DFT results

Task: estimate the DFT (PBE) result for AlGaIn2S6 (R3).
Answer: cell volume (hexagonal axes) 613.5 Å³, number of formula units Z 3 and volume per atom 20.45 Å³

Q: What does r2SCAN meta-GGA give for KSrAsO4·8H2O (I41md)?
A: The cell volume (Z = 4) is 1189 Å³.